DFT results

rhombohedral CuAl<sub>2</sub>Cr<sub>3</sub>S<sub>8</sub> (copper aluminum chromium sulfide) (R3m, #160) was studied in HSE06, where its computed band-gap energy equals 2.08 eV.

Within GLLB-SC, 4H-SiC(10-10) surface (P6<sub>3</sub>mc, #186) (5.3 Å film with H-terminated surfaces) is found to have a computed band-gap energy of 5.02 eV. Experimentally, bulk SiC (4H, P63mc) has a band gap of 3.2 eV (indirect).

tetragonal NaCuRhF<sub>6</sub> (sodium copper rhodium fluoride) (P4<sub>2</sub>nm, #102) was studied in HSE06, where its largest unsigned sphere-projected magnetic moment among copper sites equals 0.84 μB.

K2CaPbBr6 (R3) was studied in HSE06, where its frequency of the lowest Γ-point optical mode (negative values denote imaginary frequencies) equals 39.08 cm^-1.

LaZnSi3 (I-4m2) was studied in r2SCAN, where its mean atomic volume equals 18.9 Å3/atom.

tetragonal CaTa<sub>2</sub>O<sub>6</sub> (calcium tantalum oxide) (P4<sub>2</sub>/mnm, #136) was studied in r2SCAN shifted to the HSE06 gap, where its refractive index perpendicular to the c axis at 589 nm equals 2.14 and its index of refraction along c at a wavelength of 589 nm equals 2.16.

Within MACE-MPA-0 (machine-learned potential), orthorhombic Ti-Cr compound Ti<sub>5</sub>Cr (Cmmm, #65) is found to have a frequency of the lowest Γ-point optical mode (negative values denote imaginary frequencies) of 92.73 cm^-1.

Within r2SCAN+rVV10, amorphous In76Zn18Hf6 oxide (remark: a learned potential made the glass; this method failed its lab check; its conductivities tend to be low) is found to have a diffuson thermal conductivity (Allen-Feldman) at 300 K of 0.816 W m⁻¹ K⁻¹ and a thermal diffusivity (300 K) of 0.321 mm²/s.